{"formula": "TaON(11-1) (P2_1/c)/MgWO4(11-1) (P2/c) heterojunction", "xc": "r2SCAN+rVV10 with HSE06 band edges", "barrier height for holes going from TaON to MgWO4 [eV]": 1.84, "barrier height for electrons going from MgWO4 to TaON [eV]": 0.106}
{"formula": "KPrO2(10-14) (R-3m)/CuGaS2(110) (I-42d) heterojunction", "xc": "r2SCAN+rVV10 with HSE06 band edges", "remark": "4f levels left out", "barrier height for holes going from KPrO2 to CuGaS2 [eV]": -0.765, "barrier height for electrons going from CuGaS2 to KPrO2 [eV]": 2.08}
{"formula": "F-43m SiGe(110) on P4/nmm PbClF(001)", "xc": "r2SCAN+rVV10 with HSE06 band edges", "barrier height for holes going from SiGe to PbClF [eV]": 3.03, "barrier height for electrons going from PbClF to SiGe [eV]": -0.250}
{"formula": "CaO(100) (Fm-3m)/BaAl2Te4(100) (P4/nbm) heterojunction", "xc": "r2SCAN+rVV10 with HSE06 band edges", "barrier height for holes going from CaO to BaAl2Te4 [eV]": 0.406, "barrier height for electrons going from BaAl2Te4 to CaO [eV]": 3.71}
{"formula": "NbFeSb(100) (F-43m)/Cu2ZnGeTe4(001) (I-4) heterojunction", "xc": "r2SCAN+rVV10 with HSE06 band edges", "barrier height for holes going from NbFeSb to Cu2ZnGeTe4 [eV]": -0.432, "barrier height for electrons going from Cu2ZnGeTe4 to NbFeSb [eV]": 0.434}
{"formula": "Cu3TaS4(100) (P-43m)/La3TaO7(100) (Cmcm) heterojunction", "xc": "r2SCAN+rVV10 with HSE06 band edges", "barrier height for holes going from Cu3TaS4 to La3TaO7 [eV]": 0.25, "barrier height for electrons going from La3TaO7 to Cu3TaS4 [eV]": -1.83}
{"formula": "R-3m RbLuSe2(10-11) on R-3m NaHF2(01-12)", "xc": "r2SCAN+rVV10 with HSE06 band edges", "barrier height for holes going from RbLuSe2 to NaHF2 [eV]": 5.24, "barrier height for electrons going from NaHF2 to RbLuSe2 [eV]": -1.51}
{"formula": "La2SiO5(100) (P2_1/c)/Ca3VN3(100) (Cmcm) heterojunction", "xc": "r2SCAN+rVV10 with HSE06 band edges", "barrier height for holes going from La2SiO5 to Ca3VN3 [eV]": -3.91, "barrier height for electrons going from Ca3VN3 to La2SiO5 [eV]": 0.42}